Q: What does r²SCAN+D3(BJ) give for a sheet of rhombohedral BaBi2O4 (space group R-3m) (thickness of 3 layers)?
A: The cleavage energy is 0.3 J/m2.

Q: What does rVV10 give for a sheet of trigonal Li2RuBr6 (space group P-31m) (1 monolayer)?
A: The cleavage energy is 0.3 J/m2.

Task: estimate the HSE06+D3 result for a sheet of monoclinic Ge2PtS2Te2 (space group C2/m) (thickness of 3 layers).
Answer: cleavage energy 0.3 J/m2

Task: estimate the r²SCAN+D3(BJ) result for a sheet of monoclinic MoReS3Te (space group Pm) (thickness of 5 layers).
Answer: cleavage energy 0.5 J/m2

Task: estimate the LDA result for a sheet of Mo2SeS3 (space group Pm) (2 layers).
Answer: cleavage energy 0.3 J/m2

Task: estimate the r²SCAN+D3(BJ) result for a sheet of triclinic PdSe6I2 (space group P-1) (thickness of 2 layers).
Answer: cleavage energy 0.4 J/m2

Q: What does rVV10 give for a sheet of trigonal SnGe2Te3 (space group P3m1) (1 monolayer)?
A: The cleavage energy is 0.9 J/m2.

Q: What does r²SCAN+D3(BJ) give for a sheet of rhombohedral PtSSe (space group R-3m) (1 monolayer)?
A: The cleavage energy is 0.4 J/m2.

Q: What does rVV10 give for a sheet of Re2SSe3 (space group P-1) (3 layers)?
A: The cleavage energy is 0.5 J/m2.

Q: What does HSE06+D3 give for a sheet of monoclinic Sb2OSSe (space group C2/m) (1 monolayer)?
A: The cleavage energy is 0.3 J/m2.

Q: What does r²SCAN+D3(BJ) give for a sheet of monoclinic TiSnS3Se (space group Cm) (1 monolayer)?
A: The cleavage energy is 0.3 J/m2.

Task: estimate the r²SCAN+D3(BJ) result for a sheet of triclinic SiAsS (space group P-1) (thickness of 2 layers).
Answer: cleavage energy 0.3 J/m2